r²SCAN+rVV10 run on BaSrIr (space group P21/m) finished: volume of the unit cell = 239.6 Å³, number of formula units Z = 2, volume per atom = 39.93 Å³
HSE06 run on Cu3ZnMg2Sr2Si4 (space group Cm, #8) finished: unit cell volume = 453.1 Å³, number of formula units Z = 2
HSE06 run on Li2FeP4O12 (space group C2) finished: cell volume V = 424.1 Å³, number of formula units Z = 2
LAK run on RhRb3H6 (space group Fm-3m, #225) finished: unit cell volume = 667.9 Å³, number of atoms in the cell = 40
BLYP run on cubic calcium zirconium oxide (space group Pm-3m, #221) finished: unit cell volume (5 atoms) = 72.55 Å³
r²SCAN+rVV10 run on In5CuTe8 (space group P-42m, #111) finished: cell volume = 478.0 Å³, number of atoms in the cell = 14, volume per atom = 34.14 Å³
r²SCAN+U run on SrMg2VF8 (space group Cmmm) finished: volume of the conventional unit cell = 316.3 Å³, number of formula units Z = 2
r²SCAN+rVV10 run on TiBaTe3 (space group C222_1, #20) finished: conventional cell volume = 635.8 Å³, number of atoms in the cell = 20
PBE+D3(BJ) run on Pt2S2SeTe (space group Pm, #6) finished: unit-cell volume = 232.2 Å³, number of atoms in the cell = 12
r²SCAN+rVV10 run on HoDy2Rb3S6 (space group C2/m, #12) finished: unit cell volume = 641.8 Å³, number of formula units Z = 2
rVV10 run on PbRhHfLi (space group F-43m, #216) finished: unit cell volume = 285.4 Å³, number of formula units Z = 4
PBEsol run on NaAlZr2O6 (space group P4/mmm) finished: volume of the unit cell = 131.8 Å³, number of formula units Z = 1